hexagonal InGaO₃ [P6₃/mmc] by HSE06 hybrid DFT -> conventional cell volume (10 atoms) 114.8 Å³, volume per atom 11.48 Å³
CaNiGeH [P4/nmm] by r2SCAN meta-GGA -> conventional cell volume (Z = 2) 122.5 Å³